When CoGdSrO₄ (I4mm, #107) is calculated with r2SCAN+U, the average Bader volume per Sr atom is 15.1 Å3, the average Bader volume per Gd atom is 14.6 Å3, the average Bader volume per Co atom is 7.0 Å3 and the average Bader volume per O atom is 12.1 Å3.
When ErRbO₂ (R-3m, #166) is calculated with DFT (r2SCAN), the average Bader volume per Rb atom is 22.4 Å3, the average Bader volume per Er atom is 13.1 Å3 and the average Bader volume per O atom is 15.4 Å3.
When BeKSbSe₃ (P2₁/m, #11) is calculated with r2SCAN+rVV10, the average Bader volume per K atom is 21.2 Å3, the average Bader volume per Be atom is 2.5 Å3, the average Bader volume per Sb atom is 23.4 Å3 and the average Bader volume per Se atom is 36.4 Å3.
When Ti₂ThO₆ (C2/c, #15) is calculated with DFT (r2SCAN), the average Bader volume per Th atom is 17.3 Å3, the average Bader volume per Ti atom is 6.8 Å3 and the average Bader volume per O atom is 13.1 Å3.
When Sn₃PdRh₄La₂ (P-4m2, #115) is calculated with DFT (r2SCAN), the average Bader volume per La atom is 21.7 Å3, the average Bader volume per Rh atom is 21.1 Å3, the average Bader volume per Pd atom is 19.8 Å3 and the average Bader volume per Sn atom is 20.9 Å3.
When In₃RhMgCa (Pmma, #51) is calculated with DFT (r2SCAN), the average Bader volume per Ca atom is 15.2 Å3, the average Bader volume per Mg atom is 6.6 Å3, the average Bader volume per Rh atom is 25.5 Å3 and the average Bader volume per In atom is 28.8 Å3.
When Sr2PtAuGa4 (Amm2) is calculated with DFT (r2SCAN), the average Bader volume per Sr atom is 19.6 Å3, the average Bader volume per Pt atom is 26.4 Å3, the average Bader volume per Au atom is 26.6 Å3 and the average Bader volume per Ga atom is 21.0 Å3.
We ran r2SCAN+U on FeCuAsO₆ (C2/c, #15) and found that its average Bader volume per Cu atom is 9.4 Å3, its average Bader volume per Fe atom is 6.2 Å3, its average Bader volume per As atom is 5.7 Å3 and its average Bader volume per O atom is 11.3 Å3.